Formula, Method, Result
film of Ru2B3 (10-12) (P63/mmc) on CdS (10-10) (P63mc), r2SCAN+rVV10, shortest distance across 1.91 Å; interface dipole 0.00897 eV
Fm-3m Rh(111) on R3m InSe(0001), r2SCAN+rVV10, shortest distance across 2.42 Å; interface dipole 0.578 eV
film of FeNi3 (100) (Pm-3m) on Zn3P2 (001) (P42/nmc), r2SCAN+rVV10, shortest distance across 2.15 Å; interface dipole 0.20 eV
"film of HfC (100) (Fm-3m) on CuI (100) (F-43m), lattice match 2", r2SCAN+rVV10, shortest distance across 1.93 Å; interface dipole -0.826 eV
film of Ba3SiO5 (112) (I4/mcm) on LiTa3O8 (110) (C2/c), r2SCAN+rVV10, shortest distance across 1.90 Å; interface dipole -1.97 eV
Fm-3m Pt(111) on P63/m Si3N4(0001), r2SCAN+rVV10, shortest distance across 2.07 Å; interface dipole 0.06 eV
film of Ta4AlC3 (0001) (P63/mmc) on Ba3P2O8 (0001) (R-3m), r2SCAN+rVV10, shortest distance across 3.31 Å; interface dipole 1.33 eV
film of Ir2P (100) (Fm-3m) on BaSrTi2O6 (110) (I4mm) [perovskite (100)], r2SCAN+rVV10, shortest distance across 2.10 Å; interface dipole 0.19 eV
film of ZrGe2 (021) (Cmcm) on GeSb2Te4 (0001) (R-3m), r2SCAN+rVV10, shortest distance across 2.88 Å; interface dipole 0.295 eV
film of TaN (11-20) (P-6m2) on ZnGeO3 (0001) (R-3), r2SCAN+rVV10, shortest distance across 1.98 Å; interface dipole 1.29 eV
film of Co (100) (Fm-3m) on AlN (10-10) (P63mc), r2SCAN+rVV10, shortest distance across 2.05 Å; interface dipole 0.33 eV
film of PbZrO3 (001) (Pbam) on AgLaOS (001) (P4/nmm), r2SCAN+rVV10, shortest distance across 2.28 Å